First-principles data

crystal & space group & case & functional & remark & result & experiment \\
\hline
Co2(TeO3)Cl2 & P21/m & - & r2SCAN+U+rVV10 and HSE06 & - & static dielectric constant ε$_{0}$ 9.8 & - \\
YAsTe (102) surface & Pnma & terminated by a half layer of As over As & r2SCAN+rVV10 & - & work function 4.66 eV & - \\
CuNbO3 & C2/m & - & r2SCAN+rVV10 & - & ρ 5.11 g/cm³; decomposition energy (negative if stable) 52 meV atom⁻¹; cohesion energy 6.03 eV per atom & - \\
Na5P3O10 & C2/c & - & r2SCAN meta-GGA & - & theoretical band gap 5.45 eV & - \\
RbZn$_{2}$BO$_{3}$Br$_{2}$ & R32 & - & r2SCAN meta-GGA & - & mean Bader basin volume V$_{Bader}$ of Rb 29.6 Å3; mean Bader basin volume V$_{Bader}$ of Zn 11.7 Å3; mean Bader basin volume V$_{Bader}$ of B 1.7 Å3; mean Bader basin volume V$_{Bader}$ of O 16.8 Å3; mean Bader basin volume V$_{Bader}$ of Br 45.7 Å3 & - \\
La2USe5 & Pnma & - & r2SCAN+rVV10 & - & max. atomic-sphere spin moment m$_{s}$ 1.96 μB; average spin splitting in the highest 1 eV of occupied states 0.010 eV; mean spin splitting ⟨ΔE$_{s}$⟩ of the empty bands (lowest 1 eV) 0.005 eV & - \\
AgLaGeTe$_{3}$ & P2$_{1}$/m & - & r2SCAN+rVV10 & - & electron effective mass along b 0.41 m_e; m$_{e}$* at 16° from the (100) plane normal 0.50 m_e; m$_{e}$* (16° from [001]) 0.69 m_e & - \\
thortveitite-type scandium digermanate & - & +3% biaxial strain in the (100) plane & r2SCAN meta-GGA & - & lowest zone-center optical phonon frequency (negative if imaginary) -62.40 cm^-1; orientationally averaged electronic relative permittivity ε$_{r}$,∞ 3.582; static refractive index n(0) averaged over directions 1.893 & unstrained Sc2Ge2O7 (C2/m): refractive index = 1.847 \\
intermetallic YIr$_{2}$In$_{5}$ & Immm & - & r2SCAN meta-GGA & - & average interband contribution to Im(ε) in the 800–2500 nm range 34 & - \\
Ni2TiAl & Fm-3m & - & r2SCAN meta-GGA & - & vibrational free energy at 50 K 38 meV atom⁻¹; vibrational free energy at 100 K 35 meV atom⁻¹; vibrational free energy at 200 K 20 meV atom⁻¹; vibrational free energy at 298 K -5 meV atom⁻¹; vibrational free energy at 600 K -124 meV atom⁻¹; vibrational free energy at 1000 K -341 meV atom⁻¹ & - \\
lanthanum zinc carbide (LaZnC) & C2/m & - & r2SCAN meta-GGA & - & number of 5d electrons per lanthanum atom in filled states 2.2; centre of gravity of the occupied La 5d states with respect to the Fermi energy -2.34 eV; number of 4f electrons per lanthanum atom in filled states 0.2; centre of gravity of the occupied La 4f states with respect to the Fermi energy -1.94 eV; number of 3d electrons per zinc atom in filled states 10; centre of gravity of the occupied Zn 3d states with respect to the Fermi energy -7.24 eV & - \\
cadmium lead antimonide (Cd$_{2}$PbSb$_{2}$) & P$\bar{3}$m1 & - & r2SCAN+rVV10 & - & energy above the ground-state hull 0.0 meV atom⁻¹; cohesion energy 2.36 eV per atom; ρ 7.70 g/cm³; formation energy per atom including spin-orbit coupling -0.060 eV per atom & - \\
intermetallic TiAg$_{2}$Al & P4/mmm & - & HSE06 hybrid DFT & - & compression modulus 105 GPa & - \\
RuAg$_{6}$F$_{12}$ & R$\bar{3}$ & - & r2SCAN meta-GGA & - & average volume per atom 15.1 A^3/atom & - \\
FeNbS5 & P21/m & - & r2SCAN+rVV10 & - & vibrational free energy at 50 K 44 meV atom⁻¹; vibrational free energy at 100 K 42 meV atom⁻¹; vibrational free energy at 200 K 29 meV atom⁻¹; vibrational free energy at 298 K 6 meV atom⁻¹; vibrational free energy at 600 K -103 meV atom⁻¹; vibrational free energy at 1000 K -307 meV atom⁻¹ & - \\
CaBiO2Cl & Cmcm & on the lattice of PbBiO2Cl & HSEsol & - & theoretical minimum direct energy gap 4.611 eV & - \\
D88 Ti$_{5}$Si$_{3}$(0001) covered by hexagonal WN(0001) & - & - & r2SCAN+rVV10 & - & ideal work of separation 5.98 J/m^2; shortest distance across the interface 2.55 Å; contact potential difference 0.92 eV & - \\
manganese rhodium selenide (Mn$_{2}$RhSe$_{4}$) & Cm & - & r2SCAN meta-GGA & - & manganese 3d density of states at the Fermi energy per eV per manganese atom 0.33; rhodium 4d density of states at the Fermi energy per eV per rhodium atom 0.20; selenium 4p density of states at the Fermi energy per eV per selenium atom 0.32 & - \\
ordered Hf$_{0.5}$Ti$_{0.5}$Pd$_{3}$ & P6$_{3}$/mmc & - & r2SCAN, for the best-conducting or the mean polarisation & above a zero of ε1 at 0.57 eV that is too damped to count & lowest plasmon energy for the most conductive or the average polarisation 9.42 eV & - \\
Ba2Fe2Ti4O13 & C2/m & - & r2SCAN+U & - & electron band mass 22.00 m_e & - \\
Au2GaAlO4 & P-6m2 & - & r2SCAN+D4 & - & lowest zone-center optical phonon frequency (negative if imaginary) 24.64 cm^-1; orientationally averaged electronic relative permittivity ε$_{r}$,∞ 7.510; static refractive index n(0) averaged over directions 2.740; extraordinary minus ordinary refractive index -0.575 & - \\
barium palladium platinum antimonide (Ba$_{2}$PdPt$_{4}$Sb$_{3}$) & P$\bar{4}$m2 & - & r2SCAN meta-GGA & - & theoretical band gap 0.00 eV & - \\
barium strontium oxide (Ba$_{5}$SrO$_{6}$) & C2/m & - & HSE06 hybrid DFT & - & theoretical band gap 3.43 eV & - \\
Ta4W & I4/m & - & WC & - & density of states N(E) averaged over approximately E$_{F}$ ± 0.2 eV 1.076 states/eV per atom & - \\
B1 MgO(100) covered by orthorhombic ZrGe$_{2}$(010) & - & - & r2SCAN+rVV10 & this method failed a lab check: work of separation & ideal work of separation 0.791 J/m^2 & - \\
bismuth scandium sulfide (BiSc$_{3}$S$_{6}$) & P2$_{1}$/m & - & r2SCAN meta-GGA & - & mean Bader effective charge Q$_{B}$ of Bi 1.45 e; mean Bader effective charge Q$_{B}$ of Sc 1.89 e; mean Bader effective charge Q$_{B}$ of S -1.18 e & - \\
Au(111) coating on MgB$_{2}$(10$\bar{1}$1) (aluminium diboride type) & - & - & r2SCAN+rVV10 & this method failed its lab check & ideal work of separation 2.19 J/m^2; adhesion energy W$_{ad}$ (capped at twice the metal's surface energy) 2.19 J/m^2; wetting angle θ 38 ° & - \\
cadmium zinc sulfide (CdZn$_{2}$S$_{3}$) & Cc & - & r2SCAN meta-GGA & - & magnetization M 0.00 Bohr magnetons per atom & - \\
Ag2GaSn & P4/mmm & - & r2SCAN meta-GGA & - & mean Bader basin volume V$_{Bader}$ of Ag 18.9 Å3; mean Bader basin volume V$_{Bader}$ of Ga 17.8 Å3; mean Bader basin volume V$_{Bader}$ of Sn 21.8 Å3 & - \\
intermetallic Ag$_{2}$Au$_{3}$Zn$_{8}$ & C2/m & - & r2SCAN meta-GGA & - & V$_{zz}$ at the Ag nucleus -2.09 ×10²¹ V/m² & - \\
GaAuSSe & I2$_{1}$2$_{1}$2$_{1}$ & - & WC & without LO-TO splitting & highest-frequency Γ mode without LO–TO splitting 337 cm^-1 & - \\
aluminum orthovanadate & Fd$\bar{3}$m & - & HSE06 hybrid DFT & - & unit-cell edge length a 8.046 Å; ρ 3.620 g/cm³; ⟨d$_{NN}$⟩ 1.717 Å; mean interatomic distance between vanadium and its 4 nearest neighbouring atoms 1.704 Å & - \\